r2SCAN gives La3Al11 (Immm, #71) a product of λ and the phonons' mean square energy in r2SCAN, with any correction for spin-orbit coupling of 147 meV², a logarithmic mean energy of the phonons that couple in r2SCAN, with any correction for spin-orbit coupling of 17.5 meV and a thermodynamic critical field at 0 K of 0 mT.